| Crystal | Symmetry | Theory | Remark | Result |
|---|---|---|---|---|
| FeCrO2(OH)2 | Fdd2 | DFT-r2SCAN | - | net magnetic moment 3.00 μB/formula unit |
| LiCo2F6 | P42nm, #102 | DFT-r2SCAN | other calculations of this phase find no net moment | magnetic moment per formula unit 0.56 μB |
| half-Heusler YNiBi | F-43m | DFT-r2SCAN | - | magnetic moment per formula unit 0.00 μB |
| LuGa(BO3)2 | R-3 | DFT-r2SCAN | - | magnetic moment per formula unit 0.00 μB |
| Zr2Ta2O9 | Amm2, #38 | DFT-HSE06 | - | net magnetic moment per f.u. 0.00 μ_B |
| CsTl2CrTe3 | P1, #1 | DFT-r2SCAN | the magnetic order is undecided | net moment per formula unit 3.00 μB |
| SmNiSi | I41md | PBEsol+SOC | another spin order may be lower | net moment 5.55 μB/formula unit |
| MgGe2Bi2 | P3 | r2SCAN+rVV10 | - | net moment per formula unit 0.00 μB |
| GeSb4Se4 | P-3m1, #164 | r2SCAN+D4 | - | net magnetic moment 0.00 μB per formula unit |
| LiAlO2 | P63/mmc, #194 | DFT-r2SCAN | - | net moment 0.00 μB/formula unit |
| Ni3CuZn4 | I4/mmm | DFT-r2SCAN | - | magnetic moment 0.00 μB/formula unit |
| LaSc2RhTe6 | Cmc21, #36 | DFT-HSE06 | - | magnetic moment per formula unit 0.00 μB |
| Sr2CaCr2O5 | Immm | DFT-r2SCAN | - | magnetic moment 0.00 μB/formula unit |
| Li2CaPd2 | I4/mmm | DFT-PBEsol | - | net magnetic moment 0.00 μB per formula unit |
| PbScO2F | Imma, #74 | DFT-r2SCAN | - | magnetic moment per formula unit 0.00 μB |
| KPd2As | R-3m, #166 | DFT-r2SCAN | - | magnetic moment 0.00 μB per formula unit |